When Sn2BiSb (tin bismuth antimonide) in R-3m is calculated with r2SCAN+rVV10, the mean Bader basin volume (Sn) is 26.8 Å³, the mean Bader basin volume (Bi) is 33.2 Å³ and the mean Bader basin volume (Sb) is 31.7 Å³. We ran r2SCAN+rVV10 on Ba3(BO3)Br3 in P-1 and found that its distance to the next valence band is 0.09 eV. We ran r2SCAN on MgScGaO4 in Imma (at 600 K) and found that its frequency below which heat is carried (50%) is 84 cm-1 and its frequency below which heat is carried (90%) is 241 cm-1. We ran N12 on a P-for-Se substitution (site 1 of 5) in ordered CdSe0.625Te0.375 in Pm (site fraction 1/10) (remark: doubtful: it includes the strain energy of another functional's geometry) and found that its substitution energy is 1.9 eV. We ran HSE06 on UPdCu4 intermetallic in F-43m and found that its calculated smallest direct gap is 0.557 eV. We ran r2SCAN on LaRuAl in Pnma and found that its width of hyperbolic range is 0.00 eV and its mean interband ε2 from 800 to 2500 nm is 43. When ZrZnSb2 (zirconium zinc antimonide) in Amm2 is calculated with r2SCAN, the states at the Fermi level per eV per atom of its element (Zr 4d) is 0.80, the states at the Fermi level per eV per atom of its element (Zn 3d) is 0.018, the states at the Fermi level per eV per atom of its element (Sb 5s) is 0.028 and the states at the Fermi level per eV per atom of its element (Sb 5p) is 0.51. When Ba2Ga3Si (barium gallium silicide) in P-6m2 is calculated with r2SCAN, the wavelength (dip in reflectance) is 650 nm and the reflectance (dip in reflectance) is 33 %. When amorphous Si38Zn37B25 oxide is calculated with r2SCAN+rVV10 (remark: a learned potential made the glass), the density is 3.242 g/cm³, the Young's modulus is 61.651 GPa, the mean coordination of the cations is 3.879, the mean bond length is 1.724 Å and the formation energy is -2.430 eV/atom. We ran HSE06 on a Ta-for-Hf substitution neighboring a Zr vacancy in ordered Hf0.5Zr0.5O2 in Pc (long-range-ordered alloy) (remark: some electrons of Ta_Hf–v_Zr(-7) may be the host's own; Ta_Hf–v_Zr(-7) may not be converged; Ta_Hf–v_Zr can rearrange into a lower defect; some electrons of Ta_Hf(-4) may be the host's own; v_Zr can rearrange into a lower defect) and found that its binding energy (positive if they attract) (Fermi level at the conduction band's bottom) is -1.13 eV. We ran r2SCAN on Sc2Au3In intermetallic in P-3m1 and found that its unscreened plasma energy of free electrons is 3.61 eV, its least unscreened plasma energy over polarisations is 3.09 eV, its lowest plasmon is 11.90 eV, its plasmonic quality −ε1/ε2 at 633 nm is 0.40, its sunlight absorbed by an opaque piece is 39 % and its daylight through a 10 nm film is 34 %. We ran r2SCAN+rVV10 on Rb3Ce2PuSe6 in C2/m and found that its volume is 33 Å³/atom.